Task: estimate the DFT-r2SCAN result for SnMgP2 (P-4m2, No. 115).
Answer: unit-cell volume (4 atoms) 99.60 Å³ and volume per atom 24.90 Å³

Q: What does r2SCAN+U give for FeLiF4 (I4_1/a, No. 88)?
A: The unit cell volume is 244.8 Å³, the number of formula units Z is 4 and the volume per atom is 10.20 Å³.

Q: What does r2SCAN+rVV10 give for BaO·2H2O (P4mm, No. 99)?
A: The conventional cell volume is 72.96 Å³ and the number of formula units Z is 1.

Q: What does r2SCAN+U give for CaTi2O4 (Cmcm)?
A: The unit-cell volume (28 atoms) is 309.7 Å³.